{"compound": "RbNaLiP", "space_group": "R3m, no. 160", "method": "r2SCAN+rVV10 shifted to the HSE06 gap", "ordinary index no at 589 nm (E ⊥ c)": 2.57, "refractive index nc at 589 nm": 3.22}
{"compound": "GdMgCuAs2", "space_group": "P3m1, no. 156", "method": "r2SCAN", "Gd 5d PDOS per atom integrated over occupied states": 2.1, "Gd 4f PDOS per atom integrated over occupied states": 7.1, "occupied Gd 4f band center relative to the valence band maximum [eV]": -5.63, "Cu 3d PDOS per atom integrated over occupied states": 9.8, "occupied Cu 3d band center relative to the valence band maximum [eV]": -2.74, "As 4s PDOS per atom integrated over occupied states": 1.6}
{"compound": "SrMgSbF", "space_group": "P4/nmm, no. 129", "system": "at a temperature of 600 K", "method": "r2SCAN", "intragrain lattice thermal conductivity along a for a grain size of 100 nm [W/(m K)]": 1.6, "single-grain lattice thermal conductivity κl (b axis, 100 nm grain) [W/(m K)]": 1.6, "c-axis κph within one 100 nm crystallite [W/(m K)]": 0.81}
{"compound": "infinite-layer CaCuO2", "system": "+1.6% (110) biaxial strain, out-of-plane dimension fixed", "method": "PBEsol", "dimensionless electron–phonon coupling λel-ph": 0.124, "300 K electron mean free path [nm]": 27.20}
{"compound": "La2Cu3Zn6", "space_group": "P-62m, no. 189", "method": "r2SCAN", "ε2 at 0.5 eV excluding the intraband (Drude) term": 96, "ε2 at 0.75 eV excluding the intraband (Drude) term": 60, "ε2 at 1 eV excluding the intraband (Drude) term": 47, "ε2 at 1.25 eV excluding the intraband (Drude) term": 53, "ε2 at 1.5 eV excluding the intraband (Drude) term": 31, "ε2 at 2 eV excluding the intraband (Drude) term": 16}
{"compound": "K3NaVBr6", "space_group": "R-3m, no. 166", "method": "r2SCAN+U+rVV10", "hull distance [meV atom⁻¹]": 53, "ρ [g/cm3]": 3.10}
{"compound": "Ba2LaCu2NbO8", "space_group": "I4/mcm", "method": "PBE0", "magnetization M [μ_B/atom]": 0.00}
{"compound": "Ca2Ni4AlSn3", "space_group": "P-4m2, no. 115", "method": "r2SCAN", "ε2 at 0.5 eV excluding the intraband (Drude) term": 87, "ε2 at 0.75 eV excluding the intraband (Drude) term": 39, "ε2 at 1 eV excluding the intraband (Drude) term": 24, "ε2 at 1.25 eV excluding the intraband (Drude) term": 16, "ε2 at 1.5 eV excluding the intraband (Drude) term": 13, "ε2 at 2 eV excluding the intraband (Drude) term": 12}
{"compound": "BaAl2O4", "space_group": "P6322", "system": "+2.4% biaxial strain in the (0001) plane", "method": "optPBE-vdW", "E_strained − E_unstrained [meV atom⁻¹]": 9.053, "average in-plane normal stress (+ tensile, − compressive) [GPa]": 4.034}
{"compound": "AgZnInTe3", "space_group": "Cm, no. 8", "method": "HSE06", "computed smallest direct band-gap energy Eg,dir [eV]": 0.97}
{"compound": "PdRhF6", "space_group": "R-3", "method": "r2SCAN shifted to the HSE06 gap", "computed energy difference ΔE (absorption onset minus band gap) [eV]": 0.11, "direct absorption onset at α = 10 μm⁻¹ [eV]": 1.64, "coefficient of direct absorption for 589 nm light [per μm]": 26, "theoretical maximum power conversion efficiency of a 0.5 μm thick solar cell from direct absorption [%]": 27.8}
{"compound": "CuCd2Zn4AlS8", "space_group": "P-42m, no. 111", "method": "r2SCAN", "heat of formation [eV atom⁻¹]": -0.92}
{"compound": "CeNiH4", "space_group": "P21/m, no. 11", "method": "r2SCAN", "atomization energy per atom [eV atom⁻¹]": 3.52, "ρ [g/cm3]": 6.06}
{"compound": "K2Y2SeS3", "space_group": "Cm, no. 8", "method": "PBEsol", "remark": "doubtful: it relaxed to a cell whose proportions differ from the given one's by over 8%", "cell volume per atom [Å³ per atom]": 26.2}
{"compound": "In4Bi", "space_group": "Cmce, no. 64", "method": "PBEsol", "cell volume per atom [Å³ per atom]": 29.0}
{"compound": "AgZnVO4", "space_group": "I-4, no. 82", "method": "r2SCAN", "Fröhlich polaron constant α of conduction electrons": 3.06, "electron polaron binding energy [meV]": 150, "m*_pol (electron) [m_e]": 3.0, "mean LO phonon frequency ωLO [meV]": 47}